Simulation summary

Crystal & Symmetry & Method & Result \\
\hline
FeH2F5 & C2/c & DFT (r2SCAN) & cell volume (32 atoms) 371.2 Å³ \\
CdS & P63mc & DFT (PBEsol) & cell volume 198.5 Å³; number of formula units Z 4 \\
PbC2O4 & P-1 & rev-vdW-DF2 & cell volume (14 atoms) 184.3 Å³ \\
SrZn5 & P6/mmm & DFT (LDA) & cell volume (6 atoms) 103.5 Å³ \\
SrZrP2O8 & C2/m & DFT (PBEsol) & cell volume (24 atoms) 334.5 Å³; volume per atom 13.94 Å³ \\
2H-WTe2 & P63/mmc & optB88-vdW & cell volume (6 atoms) 158.9 Å³ \\
Mg5TiGa2 & C222 & DFT (r2SCAN) & cell volume (16 atoms) 309.2 Å³ \\
Fe19Si12O48 & P-1 & r2SCAN+U & cell volume 870.6 Å³; number of formula units Z 1; volume per atom 11.02 Å³ \\
Ag2SnTeO6 & C2/m & DFT (r2SCAN) & cell volume 240.0 Å³; number of formula units Z 2 \\
CaSnO3 & P4/mbm & DFT (PBEsol) & cell volume 126.0 Å³; number of formula units Z 2 \\
HfTi3N4 & P63/mmc & DFT (r2SCAN) & cell volume 321.9 Å³; number of formula units Z 4; volume per atom 10.06 Å³ \\
Hf3Zr2N5 & C2/m & DFT (PBE) & cell volume 237.7 Å³; number of formula units Z 2 \\